crystal, symmetry, theory, result
Ti6SbTe, Pm-3, "PET-OMAD, quasi-harmonic to first order (on a structure that the potential relaxed and DFT didn't)", mean linear thermal expansion at 300 K by a learned potential 12.0 10⁻⁶/K; mean linear thermal expansion from 300 to 1000 K by a learned potential 12.5 10⁻⁶/K; mean Grüneisen parameter at 300 K by a learned potential 1.76; thermal expansion along a at 300 K by a learned potential 12.0 10⁻⁶/K; thermal expansion along b at 300 K by a learned potential 12.0 10⁻⁶/K; thermal expansion along c at 300 K by a learned potential 12.0 10⁻⁶/K
Ru2LuSb, Fm-3m, "a learned potential, quasi-harmonic to first order, on a structure that the potential relaxed and DFT didn't", mean linear thermal expansion at 300 K by a learned potential 8.1 10⁻⁶/K; mean linear thermal expansion from 300 to 1000 K by a learned potential 8.4 10⁻⁶/K; mean Grüneisen parameter at 300 K by a learned potential 1.89; thermal pressure coefficient at 300 K by a learned potential 4.46 MPa/K; thermal expansion along a at 300 K by a learned potential 8.1 10⁻⁶/K; thermal expansion along b at 300 K by a learned potential 8.1 10⁻⁶/K